DFT results

crystal; space group; system; functional; remark; result
Ba24SnNb15O64; R3m; -; HSE06; -; calculated band-gap energy 0.00 eV
GaAl4As5; I-4m2; uniaxially strained by -1% along [110]; r²SCAN; -; effective mass of electrons 0.33 m₀
MgIn2SnAs4; I-42m; interstitial Se; r2SCAN+rVV10, against HSE06's band edges; -; "donor energy level below the bottom of the conduction band 0.70 eV; min(ET − EV, EC − ET) for the deepest defect level 0.21 eV"
Ho3Zr2Al4; P6_3/mcm; -; r²SCAN; -; "ratio of the second-largest to the largest principal plasma energy 0.64; solar absorptance of a flat surface 42 %; luminous transmittance in daylight (10 nm film) 31 %; −Re(ε)/Im(ε) at a wavelength of 633 nm 0.24; reflectance at 633 nm 57 %; reflectance contrast between polarisations at 633 nm 0 points"
Fe51Co36Nb13 metallic glass; -; -; r²SCAN; a learned potential made the glass; "ρ 8.274 g/cm3; average coordination number Z 12.735; mean bond length ⟨d⟩ 2.617 Å; E_form 0.083 eV atom⁻¹"
Ta2CTeS; P3m1; -; r2SCAN+rVV10; -; "reflectance trough wavelength 460 nm; R at the reflectance dip 32 %"
Ca2AgCuF8; P-1; -; r2SCAN and HSE06; -; "high-frequency dielectric constant ε∞ 2.41; ε_ionic 4.14; index of refraction (n) 1.55; Δn 0.155; normal-incidence reflectivity from ε∞ 0.047; αe 12.2 Å³ per formula unit"
Ir4Co6AgRh; Fmm2; -; r²SCAN; -; "D(E) averaged from about 0.4 eV below to about 0.4 eV above EF 1.059 states/eV per atom; spin polarization P close to the Fermi level -36.61 %; largest local magnetic moment (spin contribution) 2.022 Bohr magnetons"
In0.5625Al0.3125Ga0.125As/In0.375Ga0.625As0.8125Sb0.1875 interface on a (001) InP substrate; -; -; HSE06 + spin-orbit coupling; -; "barrier height for electrons going from In0.5625Al0.3125Ga0.125As to In0.375Ga0.625As0.8125Sb0.1875 -0.207 eV; barrier height for holes going from In0.5625Al0.3125Ga0.125As to In0.375Ga0.625As0.8125Sb0.1875 -0.357 eV; calculated band gap Eg of In0.5625Al0.3125Ga0.125As 1.069 eV; calculated band gap Eg of In0.375Ga0.625As0.8125Sb0.1875 0.505 eV"
Sc3InO; Pm-3m; -; PET-OMat-S (machine-learned potential); -; "longitudinal sound speed in the polycrystalline material 5.898 km/s; transverse wave speed cT in a polycrystalline solid 3.420 km/s; elastic-constant Debye temperature TD 433.4 K"
Ti3NiPt2Ga2Al; Amm2; -; r²SCAN; -; "elastic constant C11 191 GPa; elastic constant C12 136 GPa; elastic constant C13 139 GPa; elastic constant C22 292 GPa; elastic constant C23 113 GPa; elastic constant C33 287 GPa"
Y3AlO6; Cmc2_1; V(Y), on the 8b lattice site at 0.19, 0.39, 0.04; r2SCAN with HSE06 band edges; -; PL FWHM (300 K, electron capture, initial charge -2) 0.65 eV
ThRh4B4; P4_2/nmc; (0 0 1) surface, half a plane of Th termination above Rh2B2; r²SCAN; -; electron work function 3.29 eV
RbNpCl2F6; Immm; -; r2SCAN+rVV10; -; "onset of opposite-spin states below the top of the valence band 1.49 eV; opposite-spin conduction band edge above the CBM 0.59 eV"
BaAuSb2; Cmcm; -; r2SCAN+rVV10; -; "ε′(633 nm) 3.0; imaginary part of the dielectric function at 633 nm 12"
Ba4Pd2Bi5; P2/m; -; r2SCAN+rVV10; -; "mean net atomic charge of Ba from Bader analysis 1.27 e; mean net atomic charge of Pd from Bader analysis -0.80 e; mean net atomic charge of Bi from Bader analysis -0.70 e"
BAs (110)–Ta (110) interface; -; -; r2SCAN+rVV10; this method failed its lab check; "W_sep 3.85 J m-2; work of adhesion Wad (at most 2γ_metal) 3.85 J m-2; equilibrium wetting angle θeq 70 °"
Sr2Ag2AsPO8; Amm2; uniaxially strained by +2% along [010]; PBEsol; -; calculated minimum vertical band gap 2.408 eV
MgCdZn2TeSe3; Cm; -; PET-OMAD-S (machine-learned potential); -; enthalpy of formation -0.69 eV atom⁻¹
La2OsAgC; P4/mmm; -; r²SCAN; -; "number of electrons in occupied 5d states per La atom 2.1; occupied La 5d band center relative to the Fermi level -2.22 eV; number of electrons in occupied 4f states per La atom 0.2; occupied La 4f band center relative to the Fermi level -1.83 eV; number of electrons in occupied 5d states per Os atom 6.8; occupied Os 5d band center relative to the Fermi level -2.23 eV"
Ir2AgZn3; Cmmm; -; r²SCAN; -; DOS at EF 0.18 per eV per atom
Ni8Zn5HgGe2; Cmmm; -; PBEsol; -; D(E) averaged from about 0.4 eV below to about 0.4 eV above EF 0.499 states/eV per atom
Al7P4As3; Cm; As(Al)^{×} (site 2 of 7), 42-atom simulation cell, with respect to the elemental phases; r²SCAN; -; formation energy E_f 2.98 eV
CsKBiF6; P3m1; -; PBEsol; -; "unit cell dimension a 6.348 Å; c-axis lattice parameter 4.786 Å; mass density 4.920 g/cm3; mean NN distance 2.312 Å"
NaCa3TaO6; R-3c; -; r²SCAN; -; calculated band-gap energy 4.51 eV